Simulation summary

Pb$_{3}$ZrTi$_{2}$O$_{9}$ (Cm, no. 8), nitrogen-for-oxygen substitution (NO), site multiplicity 4, Wyckoff letter b, coordinates 0.2, 0.25, -0.03 by r²SCAN with HSE06 band edges → unpaired-spin count for q = +3 0.00, unpaired-spin count for q = +2 1, unpaired-spin count for q = -1 0.00
PdF$_{4}$ (Fdd2, no. 43), palladium interstitial (Pd$_{i}$) by r²SCAN with HSE06 band edges (remark: further charges may be stable) → unpaired-spin count for q = +2 2, unpaired-spin count for q = +1 1
HfSiO4 (I41/amd), interstitial O by r²SCAN with HSE06 band edges (remark: further charges may be stable) → unpaired-spin count for q = +1 1, unpaired-spin count for q = 0 0.00, unpaired-spin count for q = -1 1, unpaired-spin count for q = -2 0.00
wurtzite GaSb, iron-for-gallium substitution (FeGa) by r²SCAN+rVV10 with HSE06 band edges → unpaired-spin count for q = 0 5, unpaired-spin count for q = -1 4
Sn(SeO3)2 (P21/c), Al on Sn's site by r²SCAN with HSE06 band edges (remark: further charges may be stable) → unpaired-spin count for q = 0 1, unpaired-spin count for q = -1 0.00
CaGa$_{2}$Se$_{4}$ (I422, no. 97), calcium monovacancy (VCa) by r²SCAN+rVV10 with HSE06 band edges → unpaired-spin count for q = 0 0.00, unpaired-spin count for q = -1 1, unpaired-spin count for q = -2 0.00
ordered Ga$_{0.25}$Al$_{0.75}$N (Pm, no. 6), oxygen-for-nitrogen substitution (ON), crystallographic site 1a located at 0.88, 0, 0.34 by r²SCAN with HSE06 band edges → unpaired-spin count for q = +1 0.00, unpaired-spin count for q = 0 1, unpaired-spin count for q = -1 0.00
ZnTe (P6$_{3}$mc, no. 186), copper-for-zinc substitution (CuZn), 2b site (1/3, 2/3, 0.12) by r²SCAN+rVV10 with HSE06 band edges (remark: further charges may be stable) → unpaired-spin count for q = 0 1, unpaired-spin count for q = -1 0.00
CuHgSeBr (Pmma, no. 51), hydrogen interstitial defect (H$_{i}$) by r²SCAN+rVV10 with HSE06 band edges → unpaired-spin count for q = +1 0.00, unpaired-spin count for q = 0 1, unpaired-spin count for q = -1 0.00
CsNaTiO$_{3}$ (Cmcm, no. 63), aluminum-for-titanium substitution (AlTi) by r²SCAN with HSE06 band edges → unpaired-spin count for q = +1 0.00, unpaired-spin count for q = 0 1, unpaired-spin count for q = -1 0.00
Na$_{2}$HfSi$_{2}$O$_{7}$ (P$\bar{1}$, no. 2), hafnium on the sodium site (HfNa), Wyckoff site 2i, x = 0.26, y = 0.15, z = 0.51 by r²SCAN with HSE06 band edges (remark: further charges may be stable) → unpaired-spin count for q = +3 0.00, unpaired-spin count for q = +2 1, unpaired-spin count for q = +1 0.00, unpaired-spin count for q = 0 1, unpaired-spin count for q = -2 1
Sr4Se3S (R-3m), Cr on Sr's site, site 6c at 0 0 0.13 by r²SCAN+rVV10 with HSE06 band edges → unpaired-spin count for q = +1 3, unpaired-spin count for q = 0 4, unpaired-spin count for q = -1 5